| compound | space group | theory | remark | result |
|---|---|---|---|---|
| BaCo3H2O10V2 | R-3m, rhombohedral | r2SCAN+U | has imaginary modes | phonon cut-off frequency ν_max 3224 1/cm; highest zone-center longitudinal optical phonon frequency 3224 1/cm |
| Rb2SnTe4Zn2 | C2/m, monoclinic | PET-OMAD-S (machine-learned potential) | - | formation energy per atom -0.61 eV per atom |
| In3Mg4Sn | Pmma, orthorhombic | DFT (r2SCAN) | - | theoretical band-gap energy 0.00 eV |
| BaNi12B6 | R-3m | DFT (r2SCAN) | - | phonon free energy Fph(50 K) 56 meV atom⁻¹; phonon free energy Fph(100 K) 54 meV atom⁻¹; phonon free energy Fph(200 K) 44 meV atom⁻¹; phonon free energy Fph(298 K) 25 meV atom⁻¹; phonon free energy Fph(600 K) -70 meV atom⁻¹; phonon free energy Fph(1000 K) -254 meV atom⁻¹ |